DFT results

When a complex of a substitutional As atom and the Si self-interstitial (As_{Si}–Siᵢ) in c-silicon is calculated with HSE06 (remark: As_Si–Si_i(-1) has rearranged away from the named sites), the net spin moment (charge -1) is 0 μB.
When a complex of P on the Si site and a Si-site vacancy (PSi–VSi) in beta-silicon nitride (space group P6₃/m) is calculated with HSE06 (remark: the host may rearrange around P_Si–v_Si(-2); P_Si–v_Si can rearrange into a lower defect), the net spin moment (charge -2) is 1 μB.
When a complex of a Ga-site vacancy and the H interstitial (V_{Ga}–Hᵢ) in beta-gallium(III) oxide is calculated with HSE06 (remark: v_Ga–H_i can rearrange into a lower defect), the net spin moment (charge -1) is 1 μB and the net spin moment (charge -2) is 0 μB.
We ran HSE06 on a complex of B on the Ga site and the Li interstitial (B_{Ga}–Liᵢ) in wurtzite gallium(III) nitride (space group P6₃mc) and found that its net spin moment (charge +1) is 0 μB.